[DFT (PBEsol)] tetragonal NaGaSeTe (P4mm): volume of the unit cell = 93.42 Å³, number of atoms in the cell = 4